Simulation summary

Within r2SCAN, CuCoCr4S8 in F-43m is found to have a CIELAB lightness L* of 62, a CIELAB a* of -5, a CIELAB b* of -7 and a metric chroma C*ab of 9.
Within r2SCAN, NaBa3Si23 in Pm-3n is found to have an E_form of -0.12 eV per atom.